First-principles data

formula; symmetry; theory; remark; result
yttrium indium telluride YInTe2; R-3m; r2SCAN+rVV10; -; net magnetic moment 0.00 μB/formula unit
intermetallic Co5NiIn2; I4/mmm; HSE06; another spin order may be lower; magnetic moment 8.30 μB per formula unit
La3NiGeS7; P1; r²SCAN; -; total spin moment 0.00 μB per formula unit
barium manganese zirconium oxide Ba2MnZrO6; Fm-3m; r2SCAN+U; -; net magnetic moment 0.00 μB per formula unit
Cu3O2F2; P21/c; HSE06; "doubtful: two programs disagree under PBEsol; other calculations of this phase find no net moment"; total magnetic moment 3.00 μB per formula unit
silver hafnium fluoride Ag5Hf2F13; C2/m; r2SCAN+rVV10; -; total spin moment per formula unit 0.00 μB
hafnium titanium vanadium oxide Hf2TiVO8; P2/m; PBE; another spin order may be lower; net magnetic moment 1.00 μB/formula unit
strontium ruthenium sulfide SrRuS3; Pnma; r²SCAN; another spin order may be lower; magnetic moment per formula unit 2.00 μB
L12 Fe3Ni; Pm-3m; PBEsol; -; magnetic moment 6.36 μB per formula unit
indium gallium hafnium sulfide InGaHfS5; R3m; r2SCAN+rVV10; -; magnetic moment per formula unit 0.00 μB
WMoTe4; P-6m2; HSE06; -; magnetic moment 0.00 μB per formula unit
CoPd2Ni; R3m; PBEsol; another spin order may be lower; net moment 3.25 μB/formula unit
C20H14MnO10; P-1; CAM-B3LYP; -; net moment per formula unit 5.00 μB
scandium sulfide Sc3S2; R-3m; r²SCAN; the magnetic order is undecided; magnetic moment 0.00 μB per formula unit
MnFeP2; P21/m; r²SCAN; -; magnetic moment 0.00 μB/formula unit
chalcopyrite cadmium silicon diphosphide; -; r²SCAN; -; magnetic moment 0.00 μB/formula unit
trimanganese silicide; Pm-3m; HSE06; -; total spin moment 12.42 μB per formula unit
MgFeIr; Imma; r²SCAN; -; total spin moment per formula unit 0.00 μB
lithium magnesium manganese nitride Li21Mg6Mn5N20; P1; r2SCANh; the magnetic order is undecided; total magnetic moment 8.00 μB/formula unit
lithium nickel manganese oxide Li2NiMn3O8; R3m; PBEsol; another spin order may be lower; magnetic moment 6.99 μB per formula unit
AgCu2PSe4; I-42m; r²SCAN; -; net magnetic moment per formula unit 0.00 μB
Mn16GeSi15O48; P1; PBE0; the magnetic order is undecided; net magnetic moment per formula unit 0.00 μB
BaAg7FeV7F48; C2/m; r²SCAN; the magnetic order is undecided; net magnetic moment 4.00 μB/formula unit
intermetallic Co4Ni3Ga; I4/mmm; LDA; another spin order may be lower; magnetic moment 6.90 μB per formula unit
KMnP2Se7; P1; r2SCAN+rVV10; -; total magnetic moment 4.00 μB per formula unit
NdHfSi4C2N5; Cc; r²SCAN; 4f moments left out; total magnetic moment 0.00 μB/formula unit
GeMoSe5; Pc; r2SCAN+rVV10; -; magnetic moment 0.00 μB per formula unit
yttrium copper fluoride YCuF6; R-3; PBEsol; other calculations of this phase find no net moment; magnetic moment 2.0 μB/formula unit
intermetallic CaFeSn; P4/nmm; r²SCAN; other calculations of this phase find no net moment; net magnetic moment 2.93 μB per formula unit
Na4SnGe2S6; C2; r²SCAN; -; total spin moment per formula unit 0.00 μB
Au2Ga2SiO4; P1; r²SCAN; -; net moment per formula unit 0.00 μB
barium gadolinium cobalt oxide Ba5Gd8Co4O21; I4/m; r2SCAN+U; -; net moment per formula unit 0.00 μB